1. Cs2PuO2F4 (C2/m): r²SCAN+U E above hull 0.0 meV per atom, calculated density 5.63 g/cm³
2. bismuth diselenide (C2/m): r²SCAN+rVV10 E above hull 37 meV per atom, E_coh 2.98 eV atom⁻¹, calculated density 6.91 g/cm³, heat of formation with spin-orbit effects included -0.248 eV atom⁻¹
3. YAg₂BiS₄ (P2/m): r²SCAN E above hull 26 meV per atom, E_coh 3.91 eV atom⁻¹, calculated density 6.09 g/cm³, heat of formation with spin-orbit effects included -0.875 eV atom⁻¹
4. Sr₂Bi₂O₂S₃ (C2/m): r²SCAN E above hull 0.0 meV per atom, E_coh 4.24 eV atom⁻¹, calculated density 5.82 g/cm³, heat of formation with spin-orbit effects included -1.637 eV atom⁻¹
5. C12H10Cl2HgN4O2 (P2/c): r²SCAN+rVV10 E above hull 258 meV per atom, E_coh 4.85 eV atom⁻¹, calculated density 2.47 g/cm³, heat of formation with spin-orbit effects included -0.198 eV atom⁻¹
6. Na2PbVCl6 (R3): r²SCAN+U+rVV10 E above hull 51 meV per atom, calculated density 3.45 g/cm³, heat of formation with spin-orbit effects included -1.658 eV atom⁻¹
7. CsRb2LaI6 (R3): r²SCAN+rVV10 E above hull 78 meV per atom, E_coh 3.25 eV atom⁻¹, calculated density 3.73 g/cm³, heat of formation with spin-orbit effects included -1.694 eV atom⁻¹
8. Sr₂PtN₂ (I4/mmm): r²SCAN E above hull 5 meV per atom, E_coh 4.53 eV atom⁻¹, calculated density 6.93 g/cm³, heat of formation with spin-orbit effects included -0.752 eV atom⁻¹
9. KLi2NpBr6 (R3): r²SCAN+rVV10 E above hull 61 meV per atom, E_coh 3.62 eV atom⁻¹, calculated density 4.36 g/cm³, heat of formation with spin-orbit effects included -1.800 eV atom⁻¹
10. Fe₂IrI₈ (Cm): r²SCAN+U+rVV10 E above hull 105 meV per atom, calculated density 5.47 g/cm³, heat of formation with spin-orbit effects included -0.187 eV atom⁻¹
11. Cs₂KPBr₆ (P2₁/c): r²SCAN+rVV10 E above hull 58 meV per atom, E_coh 2.83 eV atom⁻¹, calculated density 3.81 g/cm³
12. Cs₃Na₂PuCl₉ (P3̄m1): r²SCAN+rVV10 E above hull 35 meV per atom, E_coh 3.60 eV atom⁻¹, calculated density 3.62 g/cm³, heat of formation with spin-orbit effects included -2.273 eV atom⁻¹